At the r2SCAN with HSE06 band edges level, a hydrogen interstitial defect (H_{i}) in yttrium gallium garnet (Y3Ga5O12) (in the growth limit that most favours this defect) shows a charge-state +1 formation energy (E_F at the VB maximum) of -2.06 eV and a charge-state -1 formation energy (E_F at the VB maximum) of 6.70 eV. According to r2SCAN+rVV10 with HSE06 band edges, a tantalum dopant on a molybdenum site (Ta_{Mo}) in 2H-MoS2 (in the growth limit that most favours this defect) (remark: The perfect crystal gains by a distortion that a defect or a carrier set off in another calculation, so it is probably unstable at 0 K, and these numbers are for the undistorted form) has a charge-state 0 formation energy (E_F at the VB maximum) of 0.24 eV and a charge-state -1 formation energy (E_F at the VB maximum) of 0.33 eV. According to r2SCAN+rVV10 with HSE06 band edges, a hydrogen interstitial defect (H_{i}) in monoclinic NbSeCl3 in #13 (in the growth limit that most favours this defect) has a charge-state +1 formation energy (E_F at the VB maximum) of 0.90 eV, a charge-state 0 formation energy (E_F at the VB maximum) of 1.74 eV and a charge-state -1 formation energy (E_F at the VB maximum) of 3.06 eV. At the r2SCAN with HSE06 band edges level, the oxygen self-interstitial (O_{i}) in α-NdB3O6 (in the growth limit that most favours this defect) (remark: further charges may be stable) shows a charge-state 0 formation energy (E_F at the VB maximum) of 2.80 eV, a charge-state -1 formation energy (E_F at the VB maximum) of 4.79 eV and a charge-state -2 formation energy (E_F at the VB maximum) of 6.98 eV. At the r2SCAN with HSE06 band edges level, a silicon antisite on the germanium site (Si_{Ge}) in monoclinic GeSi2O6 in #15 (in the growth limit that most favours this defect) (remark: Its formation energy is below zero at every Fermi level, so either the crystal takes up this defect in bulk, or a competing phase that would limit it isn't listed) shows a charge-state 0 formation energy (E_F at the VB maximum) of -0.36 eV. According to r2SCAN with HSE06 band edges, Sn vacancy in Ag2MgSnS4 in I-4 (in the growth that favours it most) has a charge-state +2 formation energy (E_F at the VB maximum) of 1.27 eV, a charge-state +1 formation energy (E_F at the VB maximum) of 2.83 eV, a charge-state -1 formation energy (E_F at the VB maximum) of 3.67 eV and a charge-state -2 formation energy (E_F at the VB maximum) of 5.19 eV. At the r2SCAN with HSE06 band edges level, a copper vacancy (V_{Cu}) in monoclinic Cu2CdSnSe3S in #8 (in the growth limit that most favours this defect) shows a charge-state 0 formation energy (E_F at the VB maximum) of 0.79 eV and a charge-state -1 formation energy (E_F at the VB maximum) of 0.83 eV. According to r2SCAN+rVV10 with HSE06 band edges, a hydrogen interstitial defect (H_{i}) in chalcopyrite CdGeAs2 (in the growth limit that most favours this defect) has a charge-state +1 formation energy (E_F at the VB maximum) of 1.12 eV, a charge-state 0 formation energy (E_F at the VB maximum) of 1.64 eV and a charge-state -1 formation energy (E_F at the VB maximum) of 2.52 eV. At the r2SCAN with HSE06 band edges level, an aluminum dopant on a tin site (Al_{Sn}) in tetragonal Ba4Sn3O10 in #139 (Wyckoff position 2a at (0, 0, 0), chemical potentials most favourable to the defect) shows a charge-state +2 formation energy (E_F at the VB maximum) of 0.54 eV and a charge-state -1 formation energy (E_F at the VB maximum) of 2.84 eV. According to r2SCAN with HSE06 band edges, interstitial H in rock-salt MgS in Fm-3m (in the growth that favours it most) has a charge-state +1 formation energy (E_F at the VB maximum) of 0.25 eV and a charge-state -1 formation energy (E_F at the VB maximum) of 6.07 eV. According to r2SCAN with HSE06 band edges, Ga on Zn's site in Zn2GaPN4 in I-4 (site 2a at 0 0 0, in equilibrium with the phases into which the crystal would decompose) has a charge-state +1 formation energy (E_F at the VB maximum) of -1.94 eV and a charge-state 0 formation energy (E_F at the VB maximum) of 1.90 eV. According to r2SCAN+rVV10 with HSE06 band edges, a hydrogen interstitial defect (H_{i}) in orthorhombic AuAlSe2 in #72 (in the growth limit that most favours this defect) (remark: further charges may be stable) has a charge-state +1 formation energy (E_F at the VB maximum) of 0.94 eV, a charge-state 0 formation energy (E_F at the VB maximum) of 1.85 eV and a charge-state -1 formation energy (E_F at the VB maximum) of 2.76 eV. According to r2SCAN with HSE06 band edges, a tin dopant on an indium site (Sn_{In}) in CuAu-type In0.5Ga0.5P (in the growth limit that most favours this defect) has a charge-state +1 formation energy (E_F at the VB maximum) of -0.80 eV, a charge-state 0 formation energy (E_F at the VB maximum) of 0.94 eV and a charge-state -1 formation energy (E_F at the VB maximum) of 3.20 eV. According to r2SCAN with HSE06 band edges, a vanadium dopant on a tantalum site in hexagonal Sr4Ta2O9 in #176 (in the growth limit that most favours this defect) (remark: further charges may be stable) has a charge-state +1 formation energy (E_F at the VB maximum) of -0.31 eV, a charge-state -1 formation energy (E_F at the VB maximum) of 4.89 eV, a charge-state -2 formation energy (E_F at the VB maximum) of 9.90 eV and a charge-state -3 formation energy (E_F at the VB maximum) of 15.06 eV. According to r2SCAN with HSE06 band edges, a hydrogen interstitial defect (H_{i}) in trigonal Sr3P6O6N8 in #147 (in the growth limit that most favours this defect) has a charge-state +1 formation energy (E_F at the VB maximum) of -1.06 eV and a charge-state -1 formation energy (E_F at the VB maximum) of 4.56 eV. At the r2SCAN+rVV10 with HSE06 band edges level, a boron vacancy (V_{B}) in h-BN in #194 (in the growth limit that most favours this defect) shows a charge-state +3 formation energy (E_F at the VB maximum) of 7.58 eV, a charge-state +2 formation energy (E_F at the VB maximum) of 6.97 eV, a charge-state +1 formation energy (E_F at the VB maximum) of 7.09 eV, a charge-state 0 formation energy (E_F at the VB maximum) of 8.33 eV, a charge-state -1 formation energy (E_F at the VB maximum) of 9.91 eV and a charge-state -2 formation energy (E_F at the VB maximum) of 14.16 eV. At the r2SCAN+rVV10 with HSE06 band edges level, the fluorine self-interstitial (F_{i}) in monoclinic SrTe2F10 in #15 (in the growth limit that most favours this defect) shows a charge-state 0 formation energy (E_F at the VB maximum) of 0.84 eV and a charge-state -1 formation energy (E_F at the VB maximum) of 3.89 eV. At the r2SCAN+rVV10 with HSE06 band edges level, a fluorine dopant on a tellurium site (F_{Te}) in trigonal ordered Mg0.5Cd0.5Te in #156 (growth environment in which the defect forms most readily, lattice site 1b (1/3, 2/3, 0.12)) shows a charge-state +1 formation energy (E_F at the VB maximum) of 0.69 eV, a charge-state 0 formation energy (E_F at the VB maximum) of 2.56 eV and a charge-state -1 formation energy (E_F at the VB maximum) of 3.83 eV. At the r2SCAN+rVV10 with HSE06 band edges level, an oxygen vacancy (V_{O}) in triclinic C14H13N5O5 in #2 (chemical potentials from equilibrium with the compound's decomposition products, position 2i, (x, y, z) = (0.38, 0.73, 0.93)) (remark: Its formation energy is below zero at every Fermi level, so either the crystal takes up this defect in bulk, or a competing phase that would limit it isn't listed) shows a charge-state +1 formation energy (E_F at the VB maximum) of -1.01 eV, a charge-state 0 formation energy (E_F at the VB maximum) of -0.80 eV and a charge-state -1 formation energy (E_F at the VB maximum) of 2.01 eV. According to r2SCAN+rVV10 with HSE06 band edges, Nb vacancy in Nb2S9 in P-1 (site 2i at 0.41 0.4 0.36, in the growth that favours it most) (remark: further charges may be stable; From another starting structure this defect rearranged the whole cell, so a lower form exists, its energies are upper limits, and its levels may be wrong) has a charge-state -1 formation energy (E_F at the VB maximum) of 2.19 eV, a charge-state -2 formation energy (E_F at the VB maximum) of 3.57 eV and a charge-state -3 formation energy (E_F at the VB maximum) of 5.89 eV. According to r2SCAN+rVV10 with HSE06 band edges, a tellurium dopant on a bismuth site (Te_{Bi}) in cubic Sm3Au3Bi4 in #220 (in the growth limit that most favours this defect) has a charge-state +1 formation energy (E_F at the VB maximum) of 0.24 eV and a charge-state 0 formation energy (E_F at the VB maximum) of 1.01 eV. At the r2SCAN+rVV10 with HSE06 band edges level, a chlorine dopant on a sulfur site (Cl_{S}) in monoclinic ordered SrSe0.25S0.75 in #12 (Wyckoff 2d, x = 0, y = 0.5, z = 0.5, most favourable chemical potentials for this defect) shows a charge-state +1 formation energy (E_F at the VB maximum) of -3.06 eV and a charge-state 0 formation energy (E_F at the VB maximum) of 0.16 eV. At the r2SCAN+rVV10 with HSE06 band edges level, a nitrogen dopant on a tellurium site (N_{Te}) in tetragonal AgCuZnSiTe4 in #82 (in the growth limit that most favours this defect) shows a charge-state 0 formation energy (E_F at the VB maximum) of 3.59 eV and a charge-state -1 formation energy (E_F at the VB maximum) of 3.63 eV. At the r2SCAN with HSE06 band edges level, a carbon dopant on an oxygen site (C_{O}) in monoclinic Ag2SO3 in #14 (lattice site 4e (0.35, 0.22, 0.78), growth environment where the defect forms most readily) (remark: further charges may be stable) shows a charge-state 0 formation energy (E_F at the VB maximum) of 3.73 eV. At the r2SCAN with HSE06 band edges level, a nitrogen dopant on a sulfur site (N_{S}) in monoclinic BaPd2S4 in #11 (lattice site 2e (0.03, 0.25, 0.79), growth environment where the defect forms most readily) shows a charge-state 0 formation energy (E_F at the VB maximum) of 3.02 eV and a charge-state -1 formation energy (E_F at the VB maximum) of 4.60 eV. At the r2SCAN+rVV10 with HSE06 band edges level, the antimony self-interstitial (Sb_{i}) in tetragonal Ga2AlSb3 in #119 (in the growth limit that most favours this defect) shows a charge-state +1 formation energy (E_F at the VB maximum) of 3.26 eV, a charge-state 0 formation energy (E_F at the VB maximum) of 3.27 eV, a charge-state -1 formation energy (E_F at the VB maximum) of 4.04 eV, a charge-state -2 formation energy (E_F at the VB maximum) of 5.34 eV and a charge-state -3 formation energy (E_F at the VB maximum) of 6.58 eV. At the r2SCAN+rVV10 with HSE06 band edges level, a sulfur vacancy (V_{S}) in emplectite BiCuS2 (4c site (0.38, 0.25, 0.68), most favorable growth conditions for this defect) (remark: further charges may be stable) shows a charge-state 0 formation energy (E_F at the VB maximum) of 1.48 eV. According to r2SCAN with HSE06 band edges, a chlorine dopant on a carbon site (Cl_{C}) in 3C-SiC in #216 (in the growth limit that most favours this defect) (remark: further charges may be stable) has a charge-state +3 formation energy (E_F at the VB maximum) of 1.20 eV, a charge-state +2 formation energy (E_F at the VB maximum) of 2.65 eV, a charge-state +1 formation energy (E_F at the VB maximum) of 4.45 eV and a charge-state 0 formation energy (E_F at the VB maximum) of 6.64 eV. According to r2SCAN with HSE06 band edges, Mg vacancy in CaMgSi2O6 in C2/c (in the growth that favours it most) has a charge-state +1 formation energy (E_F at the VB maximum) of 3.36 eV, a charge-state -1 formation energy (E_F at the VB maximum) of 5.03 eV and a charge-state -2 formation energy (E_F at the VB maximum) of 8.12 eV. According to r2SCAN+rVV10 with HSE06 band edges, Te on W's site in 2H-WTe2 in P63/mmc (in the growth that favours it most) has a charge-state +2 formation energy (E_F at the VB maximum) of 2.81 eV, a charge-state +1 formation energy (E_F at the VB maximum) of 2.91 eV, a charge-state 0 formation energy (E_F at the VB maximum) of 3.21 eV, a charge-state -1 formation energy (E_F at the VB maximum) of 3.96 eV and a charge-state -2 formation energy (E_F at the VB maximum) of 4.83 eV. At the r2SCAN+rVV10 with HSE06 band edges level, a hydrogen interstitial defect (H_{i}) in monoclinic YSbS3 in #11 (in the growth limit that most favours this defect) shows a charge-state +1 formation energy (E_F at the VB maximum) of 0.20 eV and a charge-state -1 formation energy (E_F at the VB maximum) of 2.25 eV. According to r2SCAN with HSE06 band edges, C on O's site in Zn3O(SO4)2 in P21/m (site 2e at 0.63 0.25 0.26, in the growth that favours it most) has a charge-state +2 formation energy (E_F at the VB maximum) of 0.26 eV, a charge-state +1 formation energy (E_F at the VB maximum) of 2.01 eV, a charge-state 0 formation energy (E_F at the VB maximum) of 4.40 eV, a charge-state -1 formation energy (E_F at the VB maximum) of 8.44 eV and a charge-state -2 formation energy (E_F at the VB maximum) of 12.68 eV.